First-principles data

At the DFT-r2SCAN level, Sr3SiO5 (space group P4/ncc) (at 300 K) shows a median free path of the heat carriers of 6.9 nm, a median velocity of the phonons responsible for heat conduction of 2.4 km s⁻¹ and a median relaxation time of heat-carrying phonons of 3.2 ps.
At the r²SCAN with spin–orbit coupling level, ScAl3C3 (space group P63/mmc) (remark: The undoped crystal's own electrons and holes change the coefficient by 10 μV/K or more up to 10¹⁹ per cm³ at 600 K and up to 10²⁰ at 900 K, and the second set's often at heavier doping and lower temperature too. Those values, of which some even have their sign reversed, hang on the gap, and on giving electrons and holes the same relaxation time. r2SCAN usually makes a gap too narrow. HSE06 gives these bands a gap of 0.74 eV) shows an intrinsic charge-carrier density (n_i, 300 K) of 6.4e+16 per cm³, an intrinsic charge-carrier density (n_i, 600 K) of 3.1e+18 per cm³ and an intrinsic charge-carrier density (n_i, 900 K) of 1.5e+19 per cm³.
At the DFT-r2SCAN level, the silver bismuth scandium sulfide AgBi2ScS5 (space group Cmc21, #36) shows an electron band mass of 0.32 m_e.
At the r²SCAN shifted to the HSE06 gap level, Ca6N3IBr2 (space group P-3m1) shows a threshold energy for direct absorption of 1 per micrometer of 3.56 eV, a calculated energy difference ΔE (absorption onset minus band gap) of 0.16 eV, a threshold energy for direct absorption of 10 per micrometer of 3.97 eV, a direct absorption coefficient at 589 nm of 0.00 per μm and a photovoltaic efficiency limit of a 0.5 μm film from direct optical transitions of 1.0 %.